With r²SCAN, we obtain for CuAu-ordered copper aluminum disulfide (CuAlS2) a coefficient of linear expansion at 300 K averaged over the three principal axes of 7.302 ppm/K, a Grüneisen parameter at 300 K of 1.002, a molar heat capacity at constant pressure and 300 K of 86.96 J/(mol K) and a S at 298.15 K of 105.60 J/(mol K).